Calculated properties

Compound  Method  Remark  Allen–Feldman thermal conductivity κ_AF at 300 K [W/mK]  D_th at 300 K [mm²/s]
melt-quenched amorphous ZrLaAlSiOx (Zr:La:Al:Si = 37:31:25:7)  r2SCAN+rVV10  a learned potential made the glass; this method failed its lab check; its conductivities tend to be low  0.841  0.367
amorphous C61H39 at 1.654 g/cm³  r2SCAN+rVV10  a learned potential made the glass; this method failed its lab check; its conductivities tend to be low  0.931  0.557